Within HSE06, Tl on Si's site in amorphous Si2N2O (mean over sites) (remark: this method missed its lab check in oxides; a learned potential made the glass) is found to have a vertical charge transition level above the VBM, charge 0 to -1 of 2.12 eV, an E_CBM − ε_vert(0→-1) of 2.65 eV, a vertical charge transition level above the VBM, charge -2 to -1 of 1.76 eV and an E_CBM − ε_vert(-2→-1) of 2.95 eV.
Within HSE06, cadmium on the hafnium site (Cd(Hf)) in non-crystalline O0.625Al0.25Hf0.125 (site-averaged) (remark: this method missed its lab check; a learned potential made the glass) is found to have a vertical charge transition level above the VBM, charge -1 to -2 of 3.27 eV and an E_CBM − ε_vert(-1→-2) of 2.50 eV.
Within HSE06, C on O's site in amorphous InGaZnO4 (mean over sites) (remark: this method missed its lab check; a learned potential made the glass; only 2 of 6 sites gave a value) is found to have a vertical charge transition level above the VBM, charge -1 to -2 of 3.59 eV and an E_CBM − ε_vert(-1→-2) of -0.98 eV.
Within HSE06, interstitial Ti in amorphous AlN (mean over sites) (remark: this method missed its lab check in oxides; a learned potential made the glass; only 3 of 6 sites gave a value) is found to have a vertical charge transition level above the VBM, charge +2 to +1 of 2.91 eV, an E_CBM − ε_vert(+2→+1) of 0.56 eV, a vertical charge transition level above the VBM, charge +1 to 0 of 3.31 eV and an E_CBM − ε_vert(+1→0) of 0.12 eV.
Within HSE06, interstitial Cu in amorphous Si4O5N2 (mean over sites) (remark: this method missed its lab check in oxides; a learned potential made the glass; HSE06 spreads holes too much in silica; only 1 of 6 sites gave a value) is found to have a vertical charge transition level above the VBM, charge +1 to 0 of 5.40 eV and an E_CBM − ε_vert(+1→0) of 0.54 eV.
Within HSE06, carbon on the oxygen site (C(O)) in non-crystalline O0.6Zn0.2Sn0.2 (site-averaged) (remark: this method missed its lab check; a learned potential made the glass; only 3 of 6 sites gave a value) is found to have a vertical charge transition level above the VBM, charge -1 to 0 of 0.79 eV and an E_CBM − ε_vert(-1→0) of 1.71 eV.
Within HSE06, nitrogen in an interstitial position (N(i)) in non-crystalline O0.6Al0.4 (site-averaged) (remark: this method missed its lab check; a learned potential made the glass; only 3 of 6 sites gave a value) is found to have a vertical charge transition level above the VBM, charge -2 to -1 of 0.93 eV and an E_CBM − ε_vert(-2→-1) of 4.57 eV.
Selenium on the oxygen site (Se(O)) in non-crystalline O0.6667Zr0.3333 (site-averaged) was studied in HSE06 (remark: this method missed its lab check; a learned potential made the glass; only 3 of 6 sites gave a value), where its vertical charge transition level above the VBM, charge -1 to 0 equals 3.61 eV and its E_CBM − ε_vert(-1→0) equals 1.65 eV.
Within HSE06, carbon in an interstitial position (C(i)) in non-crystalline O0.6364Zr0.1818Al0.1818 (site-averaged) (remark: this method missed its lab check; a learned potential made the glass) is found to have a vertical charge transition level above the VBM, charge 0 to +1 of 1.77 eV, an E_CBM − ε_vert(0→+1) of 3.50 eV, a vertical charge transition level above the VBM, charge -1 to 0 of 1.90 eV, an E_CBM − ε_vert(-1→0) of 3.37 eV, a vertical charge transition level above the VBM, charge -1 to -2 of 4.89 eV and an E_CBM − ε_vert(-1→-2) of 0.38 eV.
Within HSE06, Yb on Y's site in amorphous Y2O3 (mean over sites) (remark: this method missed its lab check; a learned potential made the glass; often inside a band) is found to have a vertical charge transition level above the VBM, charge 0 to -1 of 5.54 eV and an E_CBM − ε_vert(0→-1) of -0.34 eV.
O vacancy in amorphous Al3O3N (mean over sites) was studied in HSE06 (remark: this method missed its lab check in oxides; a learned potential made the glass; only 2 of 6 sites gave a value), where its vertical charge transition level above the VBM, charge -1 to -2 equals 5.75 eV and its E_CBM − ε_vert(-1→-2) equals -0.92 eV.
Carbon on the oxygen site (C(O)) in non-crystalline O0.625Al0.25Si0.125 (site-averaged) was studied in HSE06 (remark: this method missed its lab check; a learned potential made the glass; HSE06 spreads holes too much in silica; often inside a band), where its vertical charge transition level above the VBM, charge +1 to +2 equals -0.19 eV and its E_CBM − ε_vert(+1→+2) equals 5.92 eV.
Within HSE06, Bi on Ta's site in amorphous Ta2O5 (mean over sites) (remark: this method missed its lab check; a learned potential made the glass; only 1 of 6 sites gave a value) is found to have a vertical charge transition level above the VBM, charge 0 to -1 of 3.97 eV and an E_CBM − ε_vert(0→-1) of 0.88 eV.
Within HSE06, lanthanum on the gallium site (La(Ga)) in non-crystalline O0.6Ga0.4 (site-averaged) (remark: this method missed its lab check; a learned potential made the glass; only 3 of 6 sites gave a value) is found to have a vertical charge transition level above the VBM, charge +1 to 0 of 2.51 eV and an E_CBM − ε_vert(+1→0) of 1.24 eV.
Bismuth on the germanium site (Bi(Ge)) in non-crystalline O0.6667Ge0.3333 (site-averaged) was studied in HSE06 (remark: this method missed its lab check; a learned potential made the glass), where its vertical charge transition level above the VBM, charge +1 to 0 equals 3.31 eV, its E_CBM − ε_vert(+1→0) equals 1.93 eV, its vertical charge transition level above the VBM, charge 0 to +1 equals 0.45 eV, its E_CBM − ε_vert(0→+1) equals 4.77 eV, its vertical charge transition level above the VBM, charge 0 to -1 equals 3.77 eV and its E_CBM − ε_vert(0→-1) equals 1.45 eV.
Sodium in an interstitial position (Na(i)) in non-crystalline O0.6667Ti0.3333 (site-averaged) was studied in HSE06 (remark: this method missed its lab check; a learned potential made the glass; only 1 of 6 sites gave a value), where its vertical charge transition level above the VBM, charge 0 to +1 equals 2.64 eV and its E_CBM − ε_vert(0→+1) equals 1.54 eV.